Simulation summary

Rb3Ca(PO4)2 (C2/m) by r2SCAN meta-GGA → hole mass (at 23° from [101]) 1.6 m_e, hole mass (along b) 14 m_e, hole mass (at 7° from [10−1]) 33 m_e
YAgSnS3 (C2/m) by r2SCAN meta-GGA → hole mass (along b) 0.22 m_e, hole mass (normal to the ab plane) 0.49 m_e, hole mass (along a) 0.75 m_e
Hf2ON2 (P1) by r2SCAN meta-GGA → hole mass (at 5° from [110]) 0.96 m_e, hole mass (at 22° from [011]) 2.3 m_e, hole mass (at 19° from [1−11]) 6.7 m_e
K4Eu2UGe4O16 (P-1) by r2SCAN meta-GGA → hole mass (at 17° from b) 6.4 m_e, hole mass (at 18° from [110]) 37 m_e
NiCr2GeO6 (R3) by r2SCAN+U → hole mass (in the ab plane) 8.2 m_e, hole mass (along c) 3.5 m_e
AcNiF6 (C2/m) by r2SCAN+U → hole mass (at 20° from the normal to the ab plane) 1.1 m_e, hole mass (along b) 1.6 m_e
RbMg4Bi2Sb (P4/mmm) by r2SCAN+rVV10 → hole mass (in the ab plane) 1.1 m_e, hole mass (along c) 0.27 m_e
C10H11AuIN3 (P-1) by r2SCAN+rVV10 → hole mass (along a) 0.29 m_e, hole mass (at 17° from b) 18 m_e